First-principles data

| Formula | Space group | Case | Theory | Remark | Result | measured |
|---|---|---|---|---|---|---|
| oxygen difluoride (100) | Aea2 | - | r2SCAN+rVV10 | - | surface energy 0.08 J/m² | - |
| C11H9Cl2N3O | P-1 | - | r2SCAN+rVV10 | - | electrons per atom (filled shells, C 2p) 2.7; band centre from the valence band top (filled shells, C 2p) -4.72 eV; electrons per atom (filled shells, H 1s) 0.7; band centre from the valence band top (filled shells, H 1s) -4.78 eV; electrons per atom (filled shells, O 2p) 4.5; band centre from the valence band top (filled shells, O 2p) -3.29 eV | - |
| quartz (silica) | P3_221 | germanium–oxygen defect pair (Ge_Si–O_i) | hybrid DFT (HSE06) | - | binding energy (positive if they attract) (Ge_Si(0) + O_i(0) → Ge_Si–O_i(0)) 0.06 eV | - |
| AmBa2O6Pa | R-3m | - | r2SCAN shifted to the HSE06 gap | - | refractive index at long wavelengths 1.96; electronic permittivity 3.84; refractive index at 589 nm 2.00; birefringence at long wavelengths 0.003; birefringence at 589 nm 0.001; Abbe number 32 | - |
| AuBiO4 | I-4 | - | DFT (PBEsol) | doubtful: the cell is unstable against strain in DFT | elastic constant C11 80.56 GPa; elastic constant C12 -11.90 GPa; elastic constant C13 28.93 GPa; elastic constant C33 42.67 GPa; elastic constant C44 7.14 GPa | - |
| Fe4Si4U | I4/m | biaxial ε_∥ = +1.2%, (001) plane | PET-OMat-S (machine-learned potential) | not the ground state | energy relative to the unstrained cell 4.095 meV/atom; mean in-plane stress, positive in tension 3.875 GPa | - |
| sinnerite (As4Cu6S9) | - | selenium-for-arsenic substitution, 1a position with (x, y, z) = (0.87, 0.29, 0.37) | r2SCAN with HSE06 band edges | further charges may be stable | transition level above valence band (0/-1) 0.10 eV; transition level below conduction band (0/-1) 1.01 eV | - |
| C15 ZrW2(100)/tetragonal Cu2HgGeS4(001) | - | - | r2SCAN+rVV10 | this method failed a lab check: work of separation | work of separation 4.07 J/m² | - |
| Cs4F12Ga2KLi | R-3m | holes | HSE06 with spin–orbit coupling | The holes are so heavy that they may hop rather than move in bands, which the calculation assumes | Seebeck coefficient at 600 K (doping 1e+18 per cm³) 866 μV/K; Seebeck coefficient at 600 K (doping 1e+19 per cm³) 668 μV/K; Seebeck coefficient at 600 K (doping 1e+20 per cm³) 470 μV/K; Seebeck coefficient at 600 K (doping 1e+21 per cm³) 271 μV/K | - |
| bismuth disulfide | C2/m | holes | HSE06 with spin–orbit coupling | - | Seebeck coefficient at 300 K (doping 1e+18 per cm³) 668 μV/K; Seebeck coefficient at 300 K (doping 1e+19 per cm³) 470 μV/K; Seebeck coefficient at 300 K (doping 1e+20 per cm³) 275 μV/K; Seebeck coefficient at 300 K (doping 1e+21 per cm³) 104 μV/K | - |
| B12Ni | R-3m | - | DFT (r2SCAN) | - | volume 7.1 Å³ per atom | - |
| Sr2CaUO6 | P21/c | electrons | r2SCAN with spin–orbit coupling | The electrons are so heavy that they may hop rather than move in bands, which the calculation assumes | Seebeck coefficient at 600 K (doping 1e+18 per cm³) -811 μV/K; Seebeck coefficient at 600 K (doping 1e+19 per cm³) -612 μV/K; Seebeck coefficient at 600 K (doping 1e+20 per cm³) -413 μV/K; Seebeck coefficient at 600 K (doping 1e+21 per cm³) -209 μV/K | - |
| Sr(VO)2(PO4)2·4H2O | Cc | - | r2SCAN+U | - | shear modulus 38.6 GPa; Young's modulus 99.8 GPa; Poisson ratio 0.29; density 3.14 g/cm³; hydrostatic bulk modulus 77.2 GPa; universal anisotropy index 1.4 | - |
| CuGe2Y3 | Pnma | - | DFT (r2SCAN) | - | plasma frequency 1.40 eV; rms Fermi velocity 1.77 ×10⁵ m/s; resistivity times mean free path 47.6 ×10⁻¹⁶ Ω m²; lowest plasma frequency 1.01 eV; highest plasma frequency 1.60 eV; resistivity times mean free path along best axis 37.4 ×10⁻¹⁶ Ω m² | - |
| InPt7 | Fm-3m | - | DFT (r2SCAN) | - | permittivity at 633 nm (ε1) -15; permittivity at 633 nm (ε2) 16 | - |
| AsCaNi2P | I4mm | - | DFT (r2SCAN) | - | unscreened plasma energy of free electrons 4.56 eV; least unscreened plasma energy over polarisations 4.27 eV; lowest plasmon 3.04 eV; width of clear window above plasmon 0.00 eV; sunlight absorbed by an opaque piece 47 %; daylight through a 10 nm film 32 % | - |
| Al6CoCu2Ru | P3m1 | - | DFT (PBEsol) | - | volume 14.5 Å³ per atom | - |
| BaNiO8Se2 | R-3 | T = 300 K | r2SCAN+U | - | median free path (heat carriers) 14 nm; median speed (heat carriers) 2.1 km/s; median lifetime (heat carriers) 4.9 ps | - |
| BaCuS3Y (100) | Cmcm | BaCuS3Y termination above BaCuS3Y | DFT (r2SCAN) | - | surface energy 0.91 J/m² | - |
| Al2GeLa2S8 | Cmc2_1 | - | DFT (r2SCAN) | - | isochoric specific heat at 298 K 0.432 J/(g K) | - |
| Ga2GeN4Zn | I-42m | biaxial ε_∥ = +4.5%, (001) plane | PET-MAD-S 1.6+D3(BJ) (machine-learned potential) | - | volume 11.6 Å³ per atom | - |
| bcc niobium | - | - | HISS+SOC | - | computed band gap 0.00 eV | band gap = 0 eV (a metal, no gap) |
| Se5V | Cmcm | - | r2SCAN+rVV10 | doubtful: it includes the strain energy of another functional's geometry | energy of formation -0.42 eV per atom | - |
| V2OCl4 | P42/m | - | r2SCAN+U+rVV10 | - | net moment 0.57 μB per atom | - |